Simulation summary

According to r2SCAN+SOC, p-type carriers in MgGe₂O₅ in C2/c has a highest power factor over relaxation time (300 K) of 14 ×10¹⁰ W/(m K² s), a highest power factor over relaxation time (600 K) of 26 ×10¹⁰ W/(m K² s) and a highest power factor over relaxation time (900 K) of 29 ×10¹⁰ W/(m K² s). At the r2SCAN+U level, Sr10Fe5WMo4O30 in P-1 shows a net moment of 0.0 μB per atom. According to HSE06 hybrid DFT, RbCs₅H₆ in C2/m has a theoretical least direct gap of 3.28 eV and a theoretical band gap with spin-orbit coupling of 3.28 eV. At the r2SCAN meta-GGA level, yttrium orthovanadate (YVO₄) in I4₁/amd shows a density of 4.24 g/cm³, an energy above competing phases of -200 meV/atom and a cohesive energy of 6.65 eV/atom. Experimentally, it has a density of 4.21 g/cm³ (zircon). According to r2SCAN+rVV10, ScTe₄ in P4/mcc has a bulk modulus of 30 GPa. At the r2SCAN+SOC level, electrons in the conduction band of ZnCu₂GeSe₂S₂ in Fmm2 (remark: The undoped crystal's own electrons and holes change the coefficient by 10 μV/K or more up to 10¹⁸ per cm³ at 600 K and up to 10¹⁹ at 900 K, and the second set's often at heavier doping and lower temperature too. Those values hang on the gap, and on giving electrons and holes the same relaxation time. r2SCAN usually makes a gap too narrow. HSE06 gives these bands a gap of 1.13 eV) shows a Seebeck coefficient at 900 K (doping 1e+18 per cm³) of -167 μV/K, a Seebeck coefficient at 900 K (doping 1e+19 per cm³) of -257 μV/K, a Seebeck coefficient at 900 K (doping 1e+20 per cm³) of -170 μV/K and a Seebeck coefficient at 900 K (doping 1e+21 per cm³) of -75 μV/K. According to r2SCAN meta-GGA, Y6Au2S in P21/c has a resistivity times mean free path along worst axis of 58.8 ×10⁻¹⁶ Ω m² and a spin polarisation of current of -25 %. At the r2SCAN+rVV10 level, La6AsP4 in Cmcm shows a bulk modulus of 66 GPa. According to r2SCAN+rVV10 with HSE06 band edges, Zn on Te's site in MgZn2Te3 in Cc (site 4a at 0.37 0.24 0.63) has a unpaired electrons (charge +2) of 0.00, a unpaired electrons (charge +1) of 1, a unpaired electrons (charge 0) of 0.00, a unpaired electrons (charge -1) of 1 and a unpaired electrons (charge -2) of 0.00. At the r2SCAN meta-GGA level, RhHf₆Sb₂ in P6̄2m shows a phonon energy below which half of the resistivity at 77 K lies of 10 meV. According to DFT (PBEsol), InNi₄Y in F4̄3m has a lowest optical phonon at the zone centre (negative if imaginary) of 120.8 cm⁻¹, an electron-phonon coupling constant λ of 0.198 and an electrons' mean free path at 300 K of 5.842 nm. According to HSE06 hybrid DFT, Li4RuTcO6 in C2 has a theoretical least direct gap of 2.15 eV. At the r2SCAN+U level, ZnFe2(SeO3)4 in Pc shows a mean Bader charge (Zn) of 1.41 e, a mean Bader charge (Fe) of 2.00 e, a mean Bader charge (Se) of 2.12 e and a mean Bader charge (O) of -1.16 e. According to r2SCAN meta-GGA, ZnRhMg₃ in Pmmn has an interband ε2 (0.5 eV) of 91, an interband ε2 (0.75 eV) of 49, an interband ε2 (1 eV) of 29, an interband ε2 (1.25 eV) of 20, an interband ε2 (1.5 eV) of 15 and an interband ε2 (2 eV) of 18. According to r2SCAN meta-GGA, a (0001)-oriented surface of Cd₂CaSi₂I₆F₈ in P3̄ has a surface energy of 0.0 J/m². According to r2SCAN meta-GGA, Pb₃SSe₂ in P3̄m1 has a lowest optical phonon at the zone centre (negative if imaginary) of 32.62 cm⁻¹.